Simulation summary

Compound & Space group & Functional & Result \\
\hline
Bi2InPd7 & #139 & r2SCAN & ε″ (interband, 0.5 eV) 64; ε″ (interband, 0.75 eV) 62; ε″ (interband, 1 eV) 46; ε″ (interband, 1.25 eV) 36; ε″ (interband, 1.5 eV) 31; ε″ (interband, 2 eV) 20 \\
Hf2MnIr & P4/mmm & r2SCAN & ε″ (interband, 3 eV) 22; ε″ (interband, 5 eV) 11 \\
LaNi9Si3 & C2/m & r2SCAN & ε″ (interband, 0.5 eV) 91; ε″ (interband, 0.75 eV) 63; ε″ (interband, 1 eV) 47; ε″ (interband, 1.25 eV) 34; ε″ (interband, 1.5 eV) 29; ε″ (interband, 2 eV) 21 \\
LaMoB3 & P21/m & r2SCAN & ε″ (interband, 3 eV) 16; ε″ (interband, 5 eV) 10 \\
La2ScTe6Y3 & #12 & r2SCAN+rVV10 & ε″ (interband, 3 eV) 2.8; ε″ (interband, 5 eV) 9.5 \\
NdRuSi & #129 & r2SCAN & ε″ (interband, 0.5 eV) 50; ε″ (interband, 0.75 eV) 22; ε″ (interband, 1 eV) 19; ε″ (interband, 1.25 eV) 18; ε″ (interband, 1.5 eV) 14; ε″ (interband, 2 eV) 14 \\
AgCaSn2Zn & #119 & r2SCAN & ε″ (interband, 3 eV) 17; ε″ (interband, 5 eV) 5.3 \\
Ti2NbC3 & Pnma & r2SCAN & ε″ (interband, 3 eV) 22; ε″ (interband, 5 eV) 11 \\
AlAu4Ba2Ge3 & #115 & r2SCAN & ε″ (interband, 0.5 eV) 42; ε″ (interband, 0.75 eV) 38; ε″ (interband, 1 eV) 24; ε″ (interband, 1.25 eV) 19; ε″ (interband, 1.5 eV) 18; ε″ (interband, 2 eV) 15 \\
Mg5Pt6Ta & #65 & r2SCAN & ε″ (interband, 0.5 eV) 57; ε″ (interband, 0.75 eV) 32; ε″ (interband, 1 eV) 27; ε″ (interband, 1.25 eV) 27; ε″ (interband, 1.5 eV) 24; ε″ (interband, 2 eV) 24 \\
N2PtY2 & #139 & r2SCAN & ε″ (interband, 0.5 eV) 9.1; ε″ (interband, 0.75 eV) 9.8; ε″ (interband, 1 eV) 16; ε″ (interband, 1.25 eV) 39; ε″ (interband, 1.5 eV) 27; ε″ (interband, 2 eV) 8.0 \\
CaIrSn & Pnma & r2SCAN & ε″ (interband, 0.5 eV) 67; ε″ (interband, 0.75 eV) 45; ε″ (interband, 1 eV) 25; ε″ (interband, 1.25 eV) 17; ε″ (interband, 1.5 eV) 18; ε″ (interband, 2 eV) 17 \\